Computed values

anisotropic Eliashberg theory in PBEsol predicts that NbTi2Sc2C2N3 [R-3m] has an anisotropic Eliashberg T_c of 2.2 K.
anisotropic Eliashberg theory in PBEsol predicts that rock-salt GaTe [Fm-3m] has an anisotropic Eliashberg T_c of 1.9 K.
anisotropic Eliashberg theory in PBEsol gives Zn2RbSb2 [I4/mmm] an anisotropic Eliashberg T_c of 0.0 K.